Calculated properties

| compound | space group | system | theory | result |
|---|---|---|---|---|
| RhTeCl | No. 12 | - | HSE06 with spin–orbit coupling | undoped conductivity over relaxation time (best conducting, 900 K) 0.00095 ×10¹⁸ per Ω m s; undoped conductivity over relaxation time (second, 900 K) 0.00093 ×10¹⁸ per Ω m s; undoped conductivity over relaxation time (third, 900 K) 0.00069 ×10¹⁸ per Ω m s |
| TbRh₃B₂ | No. 191 | - | r²SCAN | permittivity at 633 nm (ε1) -3.1; permittivity at 633 nm (ε2) 16 |
| Sr₂RuZnO₆ | No. 12 | - | r²SCAN | density of states within about 0.2 eV of the Fermi level 0.420 states/eV per atom; spin polarisation near the Fermi level 100 %; largest spin moment on one atom 1.210 μB |
| InP | - | lanthanum hopping between interstitial positions, zinc-blende, 3+ charge state | RPA+ on r²SCAN's orbitals | migration barrier (in all three dimensions) 0.88 eV |